{"compound": "K2 Se4 Sn1 U1", "space_group": "P2/m", "method": "r²SCAN+rVV10", "magnetic moment [μB per formula unit]": 0.00}
{"compound": "P4 S6", "space_group": "P2_1/m", "method": "r²SCAN+D4", "magnetic moment [μB per formula unit]": 0.00}
{"compound": "Cu9 Ge1 Se12 V3", "space_group": "Cmm2", "method": "r²SCAN", "magnetic moment [μB per formula unit]": 0.00}
{"compound": "Fe7 Hf2", "space_group": "C2/m", "method": "PBEsol", "magnetic moment [μB per formula unit]": 13.02}
{"compound": "Heusler Co2TaAl", "method": "r²SCAN", "magnetic moment [μB per formula unit]": 2.0}
{"compound": "As1 Hg4 I1 Se1", "space_group": "R3m", "method": "r²SCAN+rVV10", "magnetic moment [μB per formula unit]": 0.00}
{"compound": "Cr2Se2ClI", "space_group": "Pmm2", "method": "TM", "magnetic moment [μB per formula unit]": 6.0}
{"compound": "CaLaCo2O6", "space_group": "P21", "method": "r²SCAN", "remark": "the magnetic order is undecided", "magnetic moment [μB per formula unit]": 1.01}